Simulation summary

LaScCu2Ni2 (space group P-3m1) | BEEF-vdW | unit cell volume (6 atoms): 107.9 Å³ | volume per atom: 17.99 Å³
trigonal CdBe5Se6 (space group P31m, No. 157) | HSE06 hybrid DFT | unit cell volume: 224.2 Å³ | number of atoms in the cell: 12
BiInTeO6 (space group P321) | r2SCAN meta-GGA | unit-cell volume: 368.3 Å³ | number of formula units Z: 3 | volume per atom: 13.64 Å³
rhombohedral Mn2NiAs3 (space group R-3c, No. 167) | r2SCAN meta-GGA | unit cell volume (hexagonal axes): 582.8 Å³ | number of atoms in the cell: 36
tetragonal Y4ZrN5 (space group I4/m, No. 87) | r2SCAN meta-GGA | unit cell volume: 280.0 Å³ | number of formula units Z: 2
monoclinic Ti3MoGe2 (space group P2/m, No. 10) | DFT (PBEsol) | unit cell volume: 90.70 Å³ | number of formula units Z: 1
rhombohedral ScAlN2 (space group R-3m, No. 166) | rev-vdW-DF2 | cell volume V (hexagonal axes): 118.8 Å³ | number of formula units Z: 3
Fe2VO5 (space group C2/c) | HSE06 hybrid DFT | cell volume: 390.1 Å³ | number of formula units Z: 4 | volume per atom: 12.19 Å³
ReNi2 (space group Cmcm) | HISS | unit cell volume: 137.9 Å³ | number of formula units Z: 4
tetragonal silver oxide (space group P42/mnm, No. 136) | DFT (PBEsol) | unit cell volume (Z = 2): 91.30 Å³
tetragonal KNaSb2O6 (space group I-42m, No. 121) | r2SCAN+rVV10 | cell volume V: 238.4 Å³ | number of formula units Z: 2
hexagonal Li5AlSi2 (space group P-6m2, No. 187) | DFT (PBE) | conventional cell volume: 131.8 Å³ | number of atoms in the cell: 8 | volume per atom: 16.48 Å³
tetragonal TaSi2C3 (space group I-4m2, No. 119) | DFT (PBEsol) | unit cell volume (Z = 2): 138.9 Å³ | volume per atom: 11.57 Å³
trigonal PdTe3Se2 (space group P-3m1, No. 164) | DFT-LDA | unit-cell volume: 144.8 Å³ | number of atoms in the cell: 6
orthorhombic Si5C3Ge2 (space group Imm2, No. 44) | GFN1-xTB (tight binding) (remark: doubtful: it relaxed to a cell whose proportions differ from the given one's by over 8%) | unit-cell volume: 300.4 Å³ | number of formula units Z: 2 | volume per atom: 15.02 Å³
K2NiF4-type Rb2MgF4 | r2SCAN0 | unit-cell volume (14 atoms): 223.0 Å³ | volume per atom: 15.93 Å³
A15 V3Sb | r2SCAN meta-GGA | unit-cell volume: 118.0 Å³ | number of formula units Z: 2
HfZr (space group P-6m2) | r2SCAN meta-GGA | volume of the unit cell: 45.69 Å³ | number of atoms in the cell: 2
monoclinic MgZnHg2S4 (space group Cm, No. 8) | r2SCAN meta-GGA | conventional cell volume: 375.2 Å³ | number of formula units Z: 2
orthorhombic In6TaVO8 (space group Pmm2, No. 25) | HSE06 hybrid DFT | cell volume V: 318.8 Å³ | number of formula units Z: 1
In3O (space group P-3m1) | r2SCAN meta-GGA | volume of the unit cell: 168.9 Å³ | number of atoms in the cell: 8
trigonal Sc2Ga3N5 (space group P3m1, No. 156) | r2SCAN meta-GGA | volume of the unit cell: 116.4 Å³ | number of formula units Z: 1
KTl2NiBr6 (space group P21/c) | r2SCAN+U+rVV10 | unit cell volume (20 atoms): 597.0 Å³
rhombohedral Ir2Cu3 (space group R-3m, No. 166) | r2SCAN meta-GGA | unit cell volume (hexagonal axes): 192.9 Å³ | number of atoms in the cell: 15
monoclinic CaGdAlTiO6 (space group Pc, No. 7) | r2SCAN+U | cell volume V (Z = 2): 215.2 Å³ | volume per atom: 10.76 Å³
Sc2HgIn (space group Fm-3m) | DFT (PBEsol) | volume of the conventional unit cell: 340.9 Å³ | number of atoms in the cell: 16
orthorhombic Cs2NiTe2 (space group Cmmm, No. 65) | r2SCAN+rVV10 | volume of the unit cell (Z = 2): 352.7 Å³ | volume per atom: 35.27 Å³
orthorhombic V5In (space group Cmmm, No. 65) | SG4 | unit cell volume: 170.9 Å³ | number of atoms in the cell: 12 | volume per atom: 14.24 Å³
monoclinic Ti2Pd2Pt5 (space group C2/m, No. 12) | r2SCAN meta-GGA | cell volume: 271.6 Å³ | number of atoms in the cell: 18
CuAu-ordered GaAlAs2 (space group P-4m2) | MACE-MPA-0 (machine-learned potential) | conventional cell volume (4 atoms): 94.22 Å³
tetragonal TlAlTe2 (space group I-42d, No. 122) | r2SCAN+rVV10 | unit cell volume: 538.6 Å³ | number of formula units Z: 4
α-bismuth niobate | HSE06 hybrid DFT | conventional cell volume (24 atoms): 335.5 Å³